Calculations on Mn2Fe3SbP6O24 (R3, no. 146) with HSE06 yield a calculated E_gap of 3.5 eV.

Calculations on InMnMoC (P-3m1, no. 164) with r2SCAN yield a calculated E_gap of 0.0 eV.

Calculations on Ta3Zr3Si2B(21-30) (P-62m, no. 189) with r2SCAN yield a surface energy per unit area of 2.5 J/m2.

Calculations on Sc2HfGa9 (P4/mmm) with r2SCAN yield an interband ε_2 averaged over 800–2500 nm of 33.

Calculations on NbTiBiO6 (P1, no. 1) with r2SCAN yield a shear modulus G of 59.9 GPa, a Young's modulus E of 154 GPa, a Poisson ratio of 0.28, a D_calc of 6.12 g/cm³, a bulk modulus (K) of 116 GPa and a universal anisotropy factor A_U of 0.78.

With r²SCAN+U, we obtain for Ho2CuS2O14Te2 (P-1, no. 2) a mean Ho Bader volume of 12.8 Å^3, a mean Cu Bader volume of 8.8 Å^3, a mean Te Bader volume of 17.9 Å^3, a mean S Bader volume of 3.5 Å^3 and a mean O Bader volume of 14.3 Å^3.

With HSE06, we obtain for SnN2Se2 (C2/m) a calculated E_gap of 1.4 eV.

With r2SCAN, we obtain for Os12CsSi10As2 (P4/mmm, no. 123) an incompressibility of 126 GPa.

Calculations on Cs2GeClBr3 (Immm, no. 71) with HSE06 yield a calculated E_gap of 2.0 eV.

Calculations on NiSb2O6 (P321, no. 150) with r²SCAN+U yield a mean Ni Bader volume of 8.2 Å^3, a mean Sb Bader volume of 9.0 Å^3 and a mean O Bader volume of 11.8 Å^3.

With r²SCAN+U+rVV10 shifted to the HSE06 gap, we obtain for Fe2LiI2Br6 (P-1, no. 2) a refractive index in the long-wavelength limit of 2.13, a high-frequency dielectric constant of 4.53, a refractive index at a wavelength of 589 nm of 2.44, a birefringence in the long-wavelength limit of 0.317, a birefringence Δn at 589 nm of 0.628 and a photon energy at which the direct absorption coefficient reaches 1 μm⁻¹ of 1.49 eV.

Calculations on β-Sb2O3 with r2SCAN yield a m_h* (∥ b) of 0.94 m0, a m_h* (∥ a) of 1.4 m0 and a c-axis hole mass m_h,c of 1.6 m0.

Calculations on cobalt dissolved at low concentration in Cu6YO8 (Fm-3m, no. 225) with r2SCAN (remark: it replaces Cu) yield a dissolution enthalpy under solute-saturated conditions of 0.58 eV, a change in volume on solute incorporation of 0.1 Å³ per solute atom and a μ_solute of -1.6 Bohr magnetons.

Calculations on NbTaO4 (P2/c, no. 13) with r2SCAN yield a solar absorptance of an opaque sample of 68 %, a T_lum (film thickness 10 nm) of 53 %, a width of the energy range where the principal components of Re ε differ in sign of 0.00 eV and an interband ε_2 averaged over 800–2500 nm of 10.

With r2SCAN, we obtain for Zr4Hf2C3Sb3 (C2/c, no. 15) an average Bader charge of Hf of 1.71 e, an average Bader charge of Zr of 1.64 e, an average Bader charge of C of -2.23 e and an average Bader charge of Sb of -1.10 e.

With r²SCAN+rVV10, we obtain for AuEuSb (P6_3/mmc, no. 194) a per-atom electron population of the occupied Eu(5d) states of 1.6, a per-atom electron population of the occupied Eu(4f) states of 6.9, a Eu 4f-band center vs. E_F (occupied states) of -0.41 eV, a per-atom electron population of the occupied Au(5d) states of 9.6, an Au 5d-band center vs. E_F (occupied states) of -5.37 eV and a per-atom electron population of the occupied Sb(5s) states of 1.5.